1. BaYSe2F (P4/mmm): r²SCAN+rVV10 shifted to the HSE06 gap calculated onset above band gap 0.41 eV, onset of direct absorption at 10 per μm 3.45 eV, direct absorption at 589 nm 0.00 per μm, efficiency of an ideal solar cell 0.5 μm thick by direct absorption 6.2 %
2. rutile SnO2 (P4_2/mnm, No. 136), v_Sn-Sb_Sn pair: HSE06 (remark: the host may rearrange around Sb_Sn–v_Sn(0); Sb_Sn–v_Sn can rearrange into a lower defect) net spin moment (charge 0) 1 μB
3. Cl9 Mn5 Te1 (P2_12_12, No. 18): r²SCAN+rVV10 energy of formation -1.50 eV/atom
4. Cu1 Ga1 Pt2 (I4/mmm, No. 139), neutral Cu_Pt defect, 32 atoms per supercell: HSE06 density of states within about 0.4 eV of the Fermi level 0.200 states/eV per atom
5. Cu7 Ga2 Zn2 (Imm2, No. 44): r2SCAN interband ε2 (3 eV) 11, interband ε2 (5 eV) 6.0
6. F7 Na3 Sr2 (I4/mmm, No. 139): r2SCAN nearest neighbours (Na–F) 2.08 Å, nearest neighbours (Sr–F) 2.30 Å
7. Ca1 Hf1 N2 (P6_3/mmc, No. 194): r2SCAN volume 13.0 Å³/atom
8. Cu3 O8 P2 (P2_1/c, No. 14): r2SCAN mean electron mass 18.00 m_e